Computed values

ScTiSi in P4/nmm
functional: r2SCAN
remark: the magnetic order is undecided
net magnetisation: 0.50 μB per formula unit

orthorhombic BrHgI in No. 36
functional: r²SCAN+D4
net magnetisation: 0.00 μB per formula unit

Mn2CrTi2O8 in P1
functional: r²SCAN+U
remark: the magnetic order is undecided
net magnetisation: 3.00 μB per formula unit

orthorhombic CoLa₃O₇ in No. 63
functional: r²SCAN+U
net magnetisation: 2.12 μB per formula unit

trigonal AgF₆GaNi in No. 163
functional: PBE+U
net magnetisation: 2.00 μB per formula unit

rhombohedral B₃Cu₂S₄ in No. 160
functional: PBE
net magnetisation: 0.00 μB per formula unit

Ca2Si in Fm-3m
functional: r2SCAN
net magnetisation: 0.00 μB per formula unit

rhombohedral Hf₃Li₄PaS₈ in No. 166
functional: r2SCAN
net magnetisation: 0.00 μB per formula unit

rhombohedral CsF₆U in No. 148
functional: LDA+U
net magnetisation: 1.00 μB per formula unit

monoclinic Mg₅N₄Ta in No. 13
functional: PBEsol
net magnetisation: 0.00 μB per formula unit

tetragonal CaCs₂F₆Mn in No. 123
functional: r²SCAN+U
net magnetisation: 0.00 μB per formula unit

hexagonal CHf₃O₂Sc₂ in No. 194
functional: r2SCAN
net magnetisation: 0.00 μB per formula unit

monoclinic Al₂Ni₂O₅ in No. 11
functional: r²SCAN+U
net magnetisation: 0.00 μB per formula unit

triclinic CrMn₃O₆ in No. 1
functional: r²SCAN+U
remark: the magnetic order is undecided
net magnetisation: 15.0 μB per formula unit

trigonal Ta₂CH in No. 156
functional: r2SCAN
net magnetisation: 0.00 μB per formula unit

trigonal HgPbSe₂ in No. 156
functional: optB86b-vdW
net magnetisation: 0.00 μB per formula unit

hexagonal BiCa₂ in No. 189
functional: r²SCAN+rVV10
net magnetisation: 1.00 μB per formula unit

cubic Fe₁₂GeSi₃ in No. 221
functional: MS2
remark: doubtful: the cells may be in different spin or electronic states, so their differences needn't come from the stated change; another spin order may be lower
net magnetisation: 16.04 μB per formula unit

orthorhombic Cu₅O₈Zn₂ in No. 71
functional: r2SCAN
net magnetisation: 0.88 μB per formula unit

hexagonal Pd₂Sn₃U in No. 191
functional: HISS
remark: not the ground state
net magnetisation: 2.73 μB per formula unit

SrPrMgRuO6 in Pc
functional: r²SCAN+rVV10
remark: 4f moments left out
net magnetisation: 0.00 μB per formula unit

orthorhombic Ca₃In₂N₄ in No. 58
functional: r2SCAN
net magnetisation: 0.00 μB per formula unit

monoclinic S₂Se₂V₃ in No. 8
functional: MS-PBEl
remark: doubtful: the cells may be in different spin or electronic states, so their differences needn't come from the stated change; another spin order may be lower
net magnetisation: 1.89 μB per formula unit

tetragonal BiSc₃ in No. 139
functional: r2SCAN
net magnetisation: 1.6 μB per formula unit

K3NbO4 in P2/c
functional: r²SCAN+rVV10
net magnetisation: 0.00 μB per formula unit

NaOsF6 in Fm-3m
functional: r2SCAN
net magnetisation: 0.00 μB per formula unit

orthorhombic GeHf in No. 62
functional: r2SCAN
net magnetisation: 0.00 μB per formula unit

KNaAg2(NO3)2F2 in Imm2
functional: r2SCAN
net magnetisation: 0.00 μB per formula unit

trigonal AlMoSi in No. 151
functional: r2SCAN
net magnetisation: 0.00 μB per formula unit

orthorhombic FeNi₂Pt₂Y in No. 38
functional: r2SCAN
remark: another spin order may be lower
net magnetisation: 4.13 μB per formula unit

tetragonal CCrFe₂Sc in No. 123
functional: r2SCAN
remark: another spin order may be lower
net magnetisation: 5.79 μB per formula unit

tetragonal Al₅Li₂Sn in No. 123
functional: r2SCAN
net magnetisation: 0.00 μB per formula unit